Within r2SCAN, the (001) face of Ba₂Ta₆O₁₅(TeO₃)₂ [C2/m, No. 12] (half a plane of O termination above Ba) is found to have a surface energy per unit area of 0.9 J/m2.

Within r2SCAN+rVV10, the (100) face of ScAsS [Pnma, No. 62] is found to have a surface energy per unit area of 0.8 J/m2.

The (105) surface of Mg2PdTe2 [I-42d] was studied in r2SCAN, where its surface energy per unit area equals 0.5 J/m2.

The (3-1-21) face of Mn₄GeSi₃ [R3, No. 146] was studied in r2SCAN, where its surface energy per unit area equals 1.6 J/m2.

Within r2SCAN, the (111) surface of Nb4ZnSi [P4/mcc] is found to have a surface energy per unit area of 2.5 J/m2.

The (100) face of In₂TeSe₄ [I4/m, No. 87] (Se termination above Se and In₂Te) was studied in r2SCAN+rVV10, where its surface energy per unit area equals 0.4 J/m2.

The (10-10) surface of DyCuSi [P63/mmc] (ending in half a plane of Dy over CuSi) was studied in r2SCAN, where its surface energy per unit area equals 2.0 J/m2.

The (312) face of Zr₂Ge [I4/mcm, No. 140] was studied in r2SCAN, where its surface energy per unit area equals 2.0 J/m2.

The (10-12) face of SmPdP [P6₃/mmc, No. 194] (PdP termination above 2 Sm) was studied in r2SCAN, where its surface energy per unit area equals 1.1 J/m2.

The (211) face of Nb₇Bi [Im-3m, No. 229] was studied in r2SCAN, where its surface energy per unit area equals 2.1 J/m2.

The (101) face of Cu₄ZrSe₄ [I-42m, No. 121] was studied in r2SCAN, where its surface energy per unit area equals 0.5 J/m2.

The (11-20) face of PdNi₃ [R-3m, No. 166] (7.7 Å thick) was studied in LDA (remark: doubtful: it includes the strain energy of another functional's geometry), where its surface energy per unit area equals 2.7 J/m2.

Within HSE06, the (010) face of NbCrTe₅ [P2₁/m, No. 11] (5.7 Å thick) (remark: doubtful: it includes the strain energy of another functional's geometry) is found to have a surface energy per unit area of 0.5 J/m2.

Within r2SCAN+rVV10, the (11-1) face of BaSiS₃ [P2₁/c, No. 14] (remark: perhaps lowered by a distortion) is found to have a surface energy per unit area of 0.6 J/m2.

Within r2SCAN+rVV10, the (10-17) face of NaSrBr₃ [R-3, No. 148] is found to have a surface energy per unit area of 0.2 J/m2.

The (01-12) face of KIn₃Cl₄ [R3m, No. 160] was studied in r2SCAN+rVV10, where its surface energy per unit area equals 0.3 J/m2.

Within r2SCAN, the (001) face of triclinic CaHPO₄ [P1, No. 1] is found to have a surface energy per unit area of 0.5 J/m2.

The (001) surface of Al [Fm-3m] (12.0 Å film) was studied in rSCAN (remark: doubtful: it includes the strain energy of another functional's geometry), where its surface energy per unit area equals 1.0 J/m2. Experiment gives Al (Fm-3m) a mean surface energy of 1.08 J/m² (at the melting point).

The (001) face of LiOH·H₂O [Ama2, No. 40] was studied in r2SCAN+rVV10, where its surface energy per unit area equals 0.5 J/m2.

The (21-31) face of Ho₃VO₆ [R-3, No. 148] was studied in r2SCAN, where its surface energy per unit area equals 1.4 J/m2.

The (01-18) face of CuPt-type Ga₂SbAs was studied in r2SCAN+rVV10, where its surface energy per unit area equals 0.7 J/m2.

Within HSE06, the (10-10) face of SrCa₂MgAu₄ [R-3m, No. 166] (7.2 Å thick) (remark: doubtful: it includes the strain energy of another functional's geometry) is found to have a surface energy per unit area of 0.7 J/m2.

The (01-18) face of MgHgTe₂ [R3m, No. 160] was studied in r2SCAN+rVV10, where its surface energy per unit area equals 0.4 J/m2.

The (10-10) surface of Y2ScGa6 [P6/mmm] (19.0 Å film) was studied in MACE-MPA-0 (machine-learned potential), where its surface energy per unit area equals 1.2 J/m2.

Within r2SCAN, the (112) face of Zr₅O₂ [C2/c, No. 15] is found to have a surface energy per unit area of 1.8 J/m2.

Within r2SCAN, the (103) face of Al₂SbAs [I-42d, No. 122] is found to have a surface energy per unit area of 0.9 J/m2.

Within r2SCAN, the (001) surface of CoGa2Al2 [P4mm] (no spin) (remark: perhaps lowered by a distortion) is found to have a surface energy per unit area of 0.8 J/m2.

Within r2SCAN, the (100) face of SrBi₄Nb₂O₁₁Te [Pmc2₁, No. 26] is found to have a surface energy per unit area of 0.4 J/m2.

The (101) face of Ruddlesden-Popper K₃Zn₂F₇ (half a plane of F termination above ZnF, F and K) was studied in r2SCAN, where its surface energy per unit area equals 0.5 J/m2.

Within r2SCAN, the (001) face of CaAuIn [Pnma, No. 62] (Ca termination above Au) is found to have a surface energy per unit area of 0.9 J/m2.

Within r2SCAN, the (051) face of Pt₃InSn₅ [Imm2, No. 44] is found to have a surface energy per unit area of 0.7 J/m2.

Within r2SCAN+rVV10, the (001) face of NbNiAs [Pnma, No. 62] (14.4 Å thick) is found to have a surface energy per unit area of 2.1 J/m2.